Crystal, Space group, Method, Remark, Result
TiMn2B4, No. 71, MS-PBEl, -, total spin moment 4.35 μB per formula unit
NaLi3Pt2Bi2, No. 122, DFT (r2SCAN), -, total magnetization 0.00 μB per formula unit
Cs2OsF6, No. 164, DFT (r2SCAN), the magnetic order is undecided, total magnetic moment 0.00 μB/formula unit
GdAl2, No. 227, DFT (PBEsol), -, net moment per formula unit 7.39 μB
Ti4Mn6AlGe, No. 164, DFT (PBEsol), -, total magnetic moment 0.00 μB/formula unit
Sc2MnNi2Sn, P-3m1, DFT (PBEsol), another spin order may be lower, total magnetization 3.19 μB per formula unit
MnCoNi14, No. 38, hybrid DFT (HSE06), -, magnetic moment per formula unit 17.16 μB
CrCu5, No. 65, DFT (r2SCAN), -, total spin moment per formula unit 0.00 μB
Fe5Co4Ni, P4/mmm, DFT (PBEsol), another spin order may be lower, magnetic moment 21.22 μB/formula unit
perovskite YTiO3, No. 62, BLYP, -, net magnetic moment 1.0 μB/formula unit
AgHg2BS4, No. 82, r2SCAN+rVV10, -, net magnetic moment per f.u. 0.00 μ_B
CaHf2SnS6, No. 12, r2SCAN+rVV10, -, magnetic moment per formula unit 0.00 μB
MnCoGe, No. 194, DFT (PBEsol), -, magnetic moment 2.83 μB per formula unit
Nd3Ni6Ga2, No. 229, DFT (r2SCAN), 4f moments left out, total magnetic moment 0.00 μB/formula unit
Ni5Ge, No. 65, WC, -, magnetic moment per formula unit 0.60 μB
SbOCl, No. 88, r2SCAN+rVV10, -, net magnetic moment 0.00 μB/formula unit